Compound & Space group & Functional & Result \\
\hline
LaZn₂AsN & No. 63 & r2SCAN & unscreened Drude plasma energy 5.02 eV; lowest principal unscreened plasma frequency 1.41 eV; lowest plasmon frequency 13.64 eV; total solar absorptance of an opaque surface 50 %; hyperbolic window width 1.54 eV \\
YPt₂GeSi & No. 129 & r2SCAN & unscreened Drude plasma energy 4.89 eV; lowest principal unscreened plasma frequency 3.36 eV; lowest plasmon frequency 18.00 eV; quasi-static Q_LSPR (−ε1/ε2) at 633 nm 0.35; total solar absorptance of an opaque surface 41 %; visible light transmittance of a 10 nm film 37 % \\
Sc₃Pt₄Ge₄ & No. 71 & r2SCAN & unscreened Drude plasma energy 2.86 eV; lowest principal unscreened plasma frequency 2.13 eV; lowest plasmon frequency 17.15 eV; total solar absorptance of an opaque surface 52 %; visible light transmittance of a 10 nm film 23 %; hyperbolic window width 0.00 eV \\
Y2Al & I4/mmm & r2SCAN & unscreened Drude plasma energy 3.18 eV; lowest principal unscreened plasma frequency 2.40 eV; lowest plasmon frequency 12.50 eV; quasi-static Q_LSPR (−ε1/ε2) at 633 nm 0.15; total solar absorptance of an opaque surface 43 %; visible light transmittance of a 10 nm film 30 % \\
Nb6PtCu & Pm-3 & r2SCAN & unscreened Drude plasma energy 3.50 eV; lowest plasmon frequency 16.65 eV; quasi-static Q_LSPR (−ε1/ε2) at 633 nm 0.25; total solar absorptance of an opaque surface 31 %; visible light transmittance of a 10 nm film 14 %; avg. Im ε_inter for λ from 800 to 2500 nm 73 \\
Sr₃Ag₂Zn₄ & No. 12 & r2SCAN & unscreened Drude plasma energy 4.74 eV; lowest principal unscreened plasma frequency 3.88 eV; lowest plasmon frequency 8.95 eV; quasi-static Q_LSPR (−ε1/ε2) at 633 nm 1.4; total solar absorptance of an opaque surface 26 %; visible light transmittance of a 10 nm film 46 % \\
LaYSeS & No. 160 & r2SCAN & unscreened Drude plasma energy 3.61 eV; lowest principal unscreened plasma frequency 2.42 eV; lowest plasmon frequency 11.87 eV; quasi-static Q_LSPR (−ε1/ε2) at 633 nm 1.2; total solar absorptance of an opaque surface 40 %; visible light transmittance of a 10 nm film 70 % \\
Mn₂P & No. 129 & r2SCAN & unscreened Drude plasma energy 2.41 eV; lowest principal unscreened plasma frequency 1.27 eV; lowest plasmon frequency 20.22 eV; total solar absorptance of an opaque surface 48 %; visible light transmittance of a 10 nm film 21 %; hyperbolic window width 0.00 eV \\
Pt2Bi3Te & P-3m1 & r2SCAN+rVV10 & unscreened Drude plasma energy 4.60 eV; lowest principal unscreened plasma frequency 3.98 eV; lowest plasmon frequency 16.91 eV; quasi-static Q_LSPR (−ε1/ε2) at 633 nm 0.52; total solar absorptance of an opaque surface 32 %; visible light transmittance of a 10 nm film 23 % \\
CuAl & No. 59 & r2SCAN & unscreened Drude plasma energy 5.60 eV; lowest principal unscreened plasma frequency 4.98 eV; lowest plasmon frequency 16.85 eV; quasi-static Q_LSPR (−ε1/ε2) at 633 nm 0.33; total solar absorptance of an opaque surface 31 %; visible light transmittance of a 10 nm film 12 % \\
LaScGe₂ & No. 62 & r2SCAN & unscreened Drude plasma energy 2.26 eV; lowest principal unscreened plasma frequency 1.46 eV; lowest plasmon frequency 14.10 eV; total solar absorptance of an opaque surface 53 %; visible light transmittance of a 10 nm film 30 %; hyperbolic window width 0.00 eV \\
Y₂CSb & No. 166 & r2SCAN & unscreened Drude plasma energy 4.48 eV; lowest principal unscreened plasma frequency 0.93 eV; lowest plasmon frequency 15.63 eV; total solar absorptance of an opaque surface 47 %; hyperbolic window width 0.70 eV \\
Y₂Sc₂CBi₂ & No. 139 & r2SCAN & unscreened Drude plasma energy 2.69 eV; lowest principal unscreened plasma frequency 2.53 eV; lowest plasmon frequency 15.04 eV; total solar absorptance of an opaque surface 58 %; visible light transmittance of a 10 nm film 42 %; hyperbolic window width 0.00 eV \\
BaYb₂Sb₂ & No. 164 & r2SCAN+rVV10 & unscreened Drude plasma energy 0.99 eV; lowest principal unscreened plasma frequency 0.83 eV; lowest plasmon frequency 10.14 eV; total solar absorptance of an opaque surface 73 %; visible light transmittance of a 10 nm film 57 %; hyperbolic window width 0.00 eV \\
Heusler Co2HfSn & Fm-3m & r2SCAN & unscreened Drude plasma energy 3.26 eV; lowest plasmon frequency 17.80 eV; total solar absorptance of an opaque surface 55 %; visible light transmittance of a 10 nm film 19 %; avg. Im ε_inter for λ from 800 to 2500 nm 7.7 \\
HfPt₄Cu₃ & No. 139 & r2SCAN & unscreened Drude plasma energy 4.10 eV; lowest principal unscreened plasma frequency 3.64 eV; total solar absorptance of an opaque surface 40 %; visible light transmittance of a 10 nm film 18 %; hyperbolic window width 0.00 eV; avg. Im ε_inter for λ from 800 to 2500 nm 47 \\
NiZnGa₄ & No. 124 & r2SCAN & unscreened Drude plasma energy 7.60 eV; lowest principal unscreened plasma frequency 7.50 eV; lowest plasmon frequency 14.98 eV; quasi-static Q_LSPR (−ε1/ε2) at 633 nm 0.68; total solar absorptance of an opaque surface 23 %; visible light transmittance of a 10 nm film 13 % \\
ThPb & No. 141 & r2SCAN & unscreened Drude plasma energy 4.49 eV; lowest principal unscreened plasma frequency 4.35 eV; lowest plasmon frequency 13.59 eV; quasi-static Q_LSPR (−ε1/ε2) at 633 nm 0.08; total solar absorptance of an opaque surface 38 %; visible light transmittance of a 10 nm film 21 % \\
TmMgIn & No. 189 & r2SCAN & unscreened Drude plasma energy 2.06 eV; lowest principal unscreened plasma frequency 1.76 eV; lowest plasmon frequency 12.41 eV; quasi-static Q_LSPR (−ε1/ε2) at 633 nm 0.19; total solar absorptance of an opaque surface 39 %; visible light transmittance of a 10 nm film 18 % \\
YNiGaGe₂ & No. 65 & r2SCAN & unscreened Drude plasma energy 4.42 eV; lowest principal unscreened plasma frequency 2.83 eV; lowest plasmon frequency 15.83 eV; total solar absorptance of an opaque surface 46 %; visible light transmittance of a 10 nm film 23 %; hyperbolic window width 0.00 eV \\
HfNb₂Mn & No. 71 & r2SCAN & unscreened Drude plasma energy 5.10 eV; lowest principal unscreened plasma frequency 4.40 eV; lowest plasmon frequency 13.14 eV; total solar absorptance of an opaque surface 37 %; visible light transmittance of a 10 nm film 12 %; hyperbolic window width 0.00 eV \\
Pt₂AuBi₈ & No. 12 & r2SCAN+rVV10 & unscreened Drude plasma energy 4.59 eV; lowest principal unscreened plasma frequency 4.20 eV; lowest plasmon frequency 14.93 eV; quasi-static Q_LSPR (−ε1/ε2) at 633 nm 0.72; total solar absorptance of an opaque surface 27 %; visible light transmittance of a 10 nm film 18 % \\
LaNiAuSi₂ & No. 119 & r2SCAN & unscreened Drude plasma energy 4.87 eV; lowest principal unscreened plasma frequency 4.42 eV; lowest plasmon frequency 14.78 eV; total solar absorptance of an opaque surface 47 %; visible light transmittance of a 10 nm film 29 %; hyperbolic window width 0.00 eV \\
SrCuBiAs & No. 129 & r2SCAN+rVV10 & unscreened Drude plasma energy 5.64 eV; lowest principal unscreened plasma frequency 1.51 eV; lowest plasmon frequency 2.58 eV; width Δ(ħω) of the transparency band above the plasmon 0.00 eV; quasi-static Q_LSPR (−ε1/ε2) at 633 nm 1.1; total solar absorptance of an opaque surface 40 % \\
LaCuZn₂ & No. 63 & r2SCAN & unscreened Drude plasma energy 3.58 eV; lowest principal unscreened plasma frequency 3.26 eV; lowest plasmon frequency 12.57 eV; quasi-static Q_LSPR (−ε1/ε2) at 633 nm 0.13; total solar absorptance of an opaque surface 37 %; visible light transmittance of a 10 nm film 17 % \\
Y6Si2TeSe3 & C2/m & r2SCAN+rVV10 & unscreened Drude plasma energy 3.58 eV; lowest principal unscreened plasma frequency 3.00 eV; lowest plasmon frequency 16.13 eV; total solar absorptance of an opaque surface 62 %; visible light transmittance of a 10 nm film 48 %; hyperbolic window width 0.00 eV \\
NiCu3 & P-6m2 & r2SCAN & unscreened Drude plasma energy 6.75 eV; lowest principal unscreened plasma frequency 6.05 eV; lowest plasmon frequency 13.06 eV; quasi-static Q_LSPR (−ε1/ε2) at 633 nm 0.72; total solar absorptance of an opaque surface 28 %; visible light transmittance of a 10 nm film 27 % \\
AgSnTeSe & No. 166 & r2SCAN+rVV10 & unscreened Drude plasma energy 3.41 eV; lowest principal unscreened plasma frequency 2.66 eV; lowest plasmon frequency 14.41 eV; total solar absorptance of an opaque surface 60 %; visible light transmittance of a 10 nm film 32 %; hyperbolic window width 0.00 eV \\
Zn₂Ga₃ & No. 164 & r2SCAN & unscreened Drude plasma energy 9.85 eV; lowest principal unscreened plasma frequency 9.03 eV; lowest plasmon frequency 13.11 eV; quasi-static Q_LSPR (−ε1/ε2) at 633 nm 1.8; total solar absorptance of an opaque surface 13 %; visible light transmittance of a 10 nm film 13 % \\
Cu₂ZnAlSe₄ & No. 121 & r2SCAN & unscreened Drude plasma energy 2.56 eV; lowest principal unscreened plasma frequency 2.25 eV; lowest plasmon frequency 1.45 eV; width Δ(ħω) of the transparency band above the plasmon 0.41 eV; total solar absorptance of an opaque surface 71 %; visible light transmittance of a 10 nm film 91 % \\
B2 NdHg & - & r2SCAN & unscreened Drude plasma energy 4.65 eV; lowest plasmon frequency 12.02 eV; quasi-static Q_LSPR (−ε1/ε2) at 633 nm 0.16; total solar absorptance of an opaque surface 41 %; visible light transmittance of a 10 nm film 28 %; avg. Im ε_inter for λ from 800 to 2500 nm 29 \\
ScCo₄Zn & No. 216 & r2SCAN & unscreened Drude plasma energy 4.47 eV; lowest plasmon frequency 14.03 eV; quasi-static Q_LSPR (−ε1/ε2) at 633 nm 0.59; total solar absorptance of an opaque surface 35 %; visible light transmittance of a 10 nm film 26 %; avg. Im ε_inter for λ from 800 to 2500 nm 53 \\